Calculated properties

compound  space group  method  unscreened plasma energy of free electrons [eV]  least unscreened plasma energy over polarisations [eV]  lowest plasmon [eV]  sunlight absorbed by an opaque piece [%]  daylight through a 10 nm film [%]  width of hyperbolic range [eV]
Sc6CuSn2  #189  DFT (r2SCAN)  2.89  1.44  13.91  50  34  0.00